First-principles data

Within the study of doping limits (r2SCAN+rVV10, against HSE06's band edges), Zn3BaS4 [P3_121] is found to have a p-type doping limit above the valence-band top of 0.13 eV and a n-type doping limit below the conduction-band bottom of 0.38 eV.

Within the study of doping limits (r2SCAN, against HSE06's band edges), Al14Ca12O33 [P1] is found to have a p-type doping limit above the valence-band top of 2.12 eV and a n-type doping limit below the conduction-band bottom of -0.75 eV.

ordered Li3Sb0.5As0.5 [I4_1/amd] was studied in the study of doping limits (r2SCAN, against HSE06's band edges), where its p-type doping limit above the valence-band top equals -0.55 eV and its n-type doping limit below the conduction-band bottom equals 0.24 eV.

CdAl4Sb4S [Cm] was studied in the study of doping limits (r2SCAN, against HSE06's band edges), where its p-type doping limit above the valence-band top equals -0.34 eV and its n-type doping limit below the conduction-band bottom equals 0.69 eV.